Simulation summary

Crystal, Space group, Method, Result
Ta2FeSi2, P4/mbm, DFT (PBEsol), unit cell volume 140.4 Å³; number of formula units Z 2
Li6In5Al, P3m1, PET-OMAD-S (machine-learned potential), volume of the conventional unit cell (Z = 1) 224.9 Å³
Sn2Ta2Se7Te, Pm, rev-vdW-DF2, unit cell volume 299.1 Å³; number of formula units Z 1
cobalt monosilicide (CoSi), R-3m, PET-OMat-S (machine-learned potential), "cell volume V (hexagonal axes, 6 atoms) 64.80 Å³; volume per atom 10.80 Å³"